Simulation summary

We ran TM on In2VAsO8 in Amm2, orthorhombic and found that its unit cell volume (24 atoms) is 318.7 Å³ and its volume per atom is 13.28 Å³.
We ran r2SCAN+rVV10 on Zr5Sn3O in P6_3/mcm, hexagonal and found that its unit cell volume (Z = 2) is 352.3 Å³ and its volume per atom is 19.57 Å³.
When ZrFe4Sb in F-43m is calculated with r²SCAN, the unit cell volume is 354.2 Å³ and the number of formula units Z is 4.
We ran PET-OMat-S (machine-learned potential) on Fe3Pd in Cmmm, orthorhombic and found that its volume of the unit cell is 102.8 Å³ and its number of formula units Z is 2.
We ran r²SCAN on Ta2Pd3S8 in Pbam, orthorhombic and found that its cell volume V (Z = 2) is 542.6 Å³ and its volume per atom is 20.87 Å³.
When HgZn3O4 in P-4m2, tetragonal is calculated with BLYP, the unit cell volume is 113.0 Å³ and the number of formula units Z is 1.
When VMo2 in P-3m1, trigonal is calculated with GGA-PBEsol, the cell volume (Z = 1) is 43.64 Å³ and the volume per atom is 14.55 Å³.
When MgWO4 in Cmmm, orthorhombic is calculated with r²SCAN, the unit-cell volume is 132.7 Å³ and the number of atoms in the cell is 12.